First-principles data

CsMgAuSe2 (space group #67) by HSE06 → theoretical smallest valence-to-conduction band separation at the same k-point 2.96 eV, theoretical energy gap including spin-orbit interaction 2.79 eV, theoretical smallest same-k valence-to-conduction gap with SOC 2.79 eV
Li5Cu3Ni2O10 (space group #2) by r2SCAN+U → ΔE_f -1.37 eV/atom
lead palladium oxide (space group #74) by HSE06 with spin-orbit coupling → offset of the lowest direct bandgap above the fundamental bandgap (HSE06 hybrid functional with spin–orbit interaction) 0.42 eV, SOC-induced band gap narrowing (HSE06) 0.02 eV
Ge2O3(SO4) (space group #31) by r2SCAN and r2SCAN+rVV10 (remark: signs depend on the cell's orientation) → ionic Pockels coefficient r33 2.46 pm/V, ionic Pockels coefficient r23 -1.43 pm/V, ionic Pockels coefficient r51 0.65 pm/V, ionic Pockels coefficient r42 -0.13 pm/V, ionic Pockels coefficient r13 0.40 pm/V